La1 Zn1 (space group Pnma, orthorhombic) | r2SCAN | nearest neighbours (Zn–Zn) 2.84 Å | nearest neighbours (La–Zn) 3.13 Å